Calculated properties

According to r2SCAN, PdPt₄Cu [P4/mmm] has a ΔH_f of -0.06 eV atom⁻¹. According to r2SCAN+D4, CsAgF₂ [R-3m] (remark: doubtful: it includes the strain energy of another functional's geometry) has a ΔH_f of -1.94 eV atom⁻¹. According to r2SCAN, La3Ag4Zn4 [Immm] has a ΔH_f of -0.29 eV atom⁻¹. At the r2SCAN+rVV10 level, a random solid solution of Cu₂Ge₀.₂₆₇Sn₀.₇₃₃Te₃ [Imm2] shows a ΔH_f of -0.13 eV atom⁻¹. At the LDA level, Ag₄Cu₃Al [I4/mmm] (remark: doubtful: it includes the strain energy of another functional's geometry) shows a ΔH_f of 0.02 eV atom⁻¹. According to r2SCAN, YCuSi [P6₃/mmc] has a ΔH_f of -0.74 eV atom⁻¹. At the r2SCAN level, Mg2Pd2Sn [Immm] shows a ΔH_f of -0.53 eV atom⁻¹. At the LDA level, Sn4HfS4Se6 [P3m1] (remark: doubtful: it includes the strain energy of another functional's geometry) shows a ΔH_f of -0.61 eV atom⁻¹. According to r2SCAN, Sc3Ag2RhGe3 [Amm2] has a ΔH_f of -0.74 eV atom⁻¹. At the r2SCAN+rVV10 level, RbCuPaS₃ [Cmcm] shows a ΔH_f of -1.53 eV atom⁻¹. According to HSE06, Pb₂Zn₂STe₂Se [Pm] has a ΔH_f of -0.50 eV atom⁻¹. At the HSEsol level, Yb2CdS4 [Fd-3m] shows a ΔH_f of -1.67 eV atom⁻¹. According to r2SCAN, Fe2Co2Al [I4/mmm] has a ΔH_f of -0.30 eV atom⁻¹. According to r2SCAN+D3(BJ)-ATM, CdMg3S3Se [R3m] (remark: doubtful: it includes the strain energy of another functional's geometry) has a ΔH_f of -1.42 eV atom⁻¹. According to r2SCAN, Mn₇GeN₂ [P4/mmm] has a ΔH_f of -0.34 eV atom⁻¹. According to r2SCAN, Ca₂Ga(CN₂)₂N [R3m] has a ΔH_f of -0.73 eV atom⁻¹.